Simulation summary

1. LuCu3P2 (space group P-3m1): r2SCAN+rVV10+SOC unit cell volume (Z = 1) 85.46 Å³
2. CdZnAl4O8 (space group R3m): SevenNet-l3i5 (machine-learned potential) unit cell volume (hexagonal axes) 438.5 Å³, number of atoms in the cell 42, volume per atom 10.44 Å³
3. Ni6PtSb (space group Fm-3m): r²SCAN unit cell volume 392.6 Å³, number of formula units Z 4
4. Ba2I2O3 (space group P-3m1): r2SCAN+rVV10 unit cell volume 423.1 Å³, number of atoms in the cell 14
5. TiRu2NiAl2 (space group Cmmm): r²SCAN unit cell volume 158.2 Å³, number of atoms in the cell 12
6. ZrAg3S4 (space group P-43m): OFR2 unit cell volume 218.9 Å³, number of atoms in the cell 8
7. TaRuW2Mo2 (space group I4/mmm): PET-OMat-S (machine-learned potential) unit cell volume (Z = 4) 384.5 Å³
8. WCo4Pd4 (space group Cm): GGA-PBEsol unit cell volume 231.5 Å³, number of atoms in the cell 18
9. ZnHfO3 (space group R3c): MACE-MPA-0+D3(BJ) (machine-learned potential) unit cell volume (hexagonal axes) 351.3 Å³, number of atoms in the cell 30
10. MoSeTe (space group Pmn2_1): PET-MAD-S 1.6 (machine-learned potential) unit cell volume (6 atoms) 130.4 Å³
11. Bi2ZnTiO6 (space group R3): HSE unit cell volume (hexagonal axes) 387.6 Å³, number of atoms in the cell 30
12. Zn5SeTe4 (space group R3m): MACE-MPA-0 (machine-learned potential) unit cell volume (hexagonal axes) 858.6 Å³, number of atoms in the cell 30
13. HfNi2Ga (space group Fm-3m): GGA-PBEsol unit cell volume 215.4 Å³, number of atoms in the cell 16
14. AgCuAl2 (space group I-4m2): LDA unit cell volume (8 atoms) 114.6 Å³
15. Na2Zn3Te4 (space group P-43m): SevenNet-0 (machine-learned potential) unit cell volume 276.9 Å³, number of formula units Z 1
16. Zr6WPt (space group I4/mmm): AM05 unit cell volume (Z = 2) 319.3 Å³
17. Ca2Co4B4ON (space group Cmmm): GGA-PBEsol unit cell volume (24 atoms) 242.5 Å³, volume per atom 10.10 Å³
18. FrCsAu6Se4 (space group C2/m): GGA-PBEsol unit cell volume (Z = 2) 719.3 Å³, volume per atom 29.97 Å³
19. Y6ZnAg (space group I4/mmm): MS-B86bl unit cell volume 461.4 Å³, number of formula units Z 2, volume per atom 28.84 Å³
20. MnGaAl2 (space group I4/mmm): r²SCAN unit cell volume 117.1 Å³, number of formula units Z 2, volume per atom 14.64 Å³
21. TiWVC3 (space group P3m1): r²SCAN unit cell volume (6 atoms) 58.75 Å³, volume per atom 9.792 Å³
22. MgGeN2 (space group Cm): GGA-PBEsol unit cell volume (Z = 4) 189.0 Å³
23. CdMg3O4 (space group P-4m2): optB88-vdW unit cell volume (8 atoms) 107.3 Å³
24. Ru4NiPd3P4 (space group P-43m): r2SCAN+rVV10 unit cell volume (Z = 1) 166.9 Å³